First-principles data

We ran GGA-PBE on CaCd2As2 (P-3m1, No. 164) and found that its effective mass of electrons is 0.04 m0.